CuInSeS in Cc
functional: r²SCAN
cell volume (16 atoms): 364.6 Å³
volume per atom: 22.79 Å³

Tl2SiF6 in Fm-3m
functional: PBEsol
conventional cell volume: 592.5 Å³
number of atoms in the cell: 36
volume per atom: 16.46 Å³

Zr2TiSnO8 in I-4m2
functional: rigid-ion Morse (force field)
unit cell volume (Z = 2): 309.6 Å³

alpha-LiAlO2
functional: PBE
cell volume (hexagonal axes, Z = 3): 99.96 Å³

Sc4AsP3 in Pm-3m
functional: PBEsol
cell volume (8 atoms): 148.3 Å³
volume per atom: 18.54 Å³

CdGaAlSe3Te in P1
functional: MACE-MPA-0 (machine-learned potential)
cell volume V (7 atoms): 201.4 Å³

GeSb2Te4 in C2/m
functional: r²SCAN
volume of the conventional unit cell: 418.0 Å³
number of atoms in the cell: 14

BaC2S2O6F6 in C2/c
functional: r²SCAN+rVV10
cell volume (Z = 4): 926.8 Å³
volume per atom: 13.63 Å³

YPdAg2 in Cmcm
functional: r²SCAN
cell volume (16 atoms): 320.2 Å³
volume per atom: 20.01 Å³

Cs2MnF2Cl4 in I4/mmm
functional: r²SCAN
cell volume (Z = 2): 499.9 Å³

B3NPAs in Cm
functional: PET-MAD-S 1.6 (machine-learned potential)
cell volume (12 atoms): 131.0 Å³
volume per atom: 10.92 Å³

NaSrP in P-62m
functional: r²SCAN
unit cell volume: 228.2 Å³
number of formula units Z: 3